{"compound": "Zr3Se2Te4", "space_group": "No. 164", "system": "point defect V_Zr^0 (next to 6 Te), 36-atom supercell", "method": "rVV10", "N(E) within ~0.4 eV of EF [states/eV per atom]": 0.442}
{"compound": "Mn3B", "space_group": "No. 62", "system": "with the lattice vectors of Mn3C", "method": "DFT (LDA)", "N(E) within ~0.4 eV of EF [states/eV per atom]": 1.080}
{"compound": "Y2BiO5", "space_group": "No. 14", "system": "(1 0 2) surface, terminated by half a plane of Y over YBi", "method": "DFT-r2SCAN", "mean in-plane tensile surface stress [N/m]": 0.8}
{"compound": "BaSrV4N8", "space_group": "No. 162", "system": "600 K", "method": "DFT-r2SCAN", "median vg of heat-carrying phonons along the κ_max direction [km/s]": 2.2, "median relaxation time of heat-carrying phonons along the highest-κ direction [ps]": 5.1}
{"compound": "CN6O", "space_group": "No. 62", "system": "under an applied pressure of 8 GPa", "method": "SCAN+rVV10", "calculated E_gap [eV]": 3.63}
{"compound": "Sr2NiRh3Ga4", "space_group": "No. 115", "method": "DFT-r2SCAN", "ωp [eV]": 3.74, "root-mean-square Fermi velocity [×10⁵ m/s]": 5.01, "ρ0 × λ [×10⁻¹⁶ Ω m²]": 18.4, "min. plasma freq. [eV]": 3.03, "maximum plasma frequency [eV]": 4.04, "resistivity scaling figure of merit ρλ for the best axis [×10⁻¹⁶ Ω m²]": 15.7}
{"compound": "InAl2Sb3", "space_group": "No. 9", "method": "r2SCAN with spin–orbit coupling", "remark": "The undoped crystal's own electrons and holes change the coefficient by 10 μV/K or more up to 10¹⁸ per cm³ at 900 K, and the second set's often at heavier doping and lower temperature too. Those values hang on the gap, and on giving electrons and holes the same relaxation time. r2SCAN usually makes a gap too narrow. HSE06 gives these bands a gap of 1.39 eV", "Seebeck coefficient S of the undoped material in its most conductive direction at 600 K [μV K⁻¹]": -391, "Seebeck coefficient S of the undoped material in its most conductive direction at 900 K [μV K⁻¹]": -278, "undoped Seebeck coefficient along the second-best conducting direction at 600 K [μV K⁻¹]": -310, "undoped Seebeck coefficient along the second-best conducting direction at 900 K [μV K⁻¹]": -210, "intrinsic Seebeck coefficient along the least conductive principal axis at 600 K [μV K⁻¹]": -156, "intrinsic Seebeck coefficient along the least conductive principal axis at 900 K [μV K⁻¹]": -97}
{"compound": "MgNi2Te3", "space_group": "No. 182", "system": "-1.6% (0001) biaxial strain", "method": "PET-OMat-S (machine-learned potential)", "energy relative to the unstrained structure [meV/atom]": 2.816, "half-trace of the in-plane stress tensor (compression negative) [GPa]": -1.317}